r²SCAN predicts that Hf2TiNi4As4 [Pm, no. 6] has an elastic stiffness constant C44 of 78.8 GPa, an elastic stiffness constant C55 of 64.1 GPa, an elastic stiffness constant C66 of 75.8 GPa, an elastic stiffness constant C15 of 2.7 GPa, an elastic stiffness constant C25 of 6.1 GPa and an elastic stiffness constant C35 of 11.0 GPa.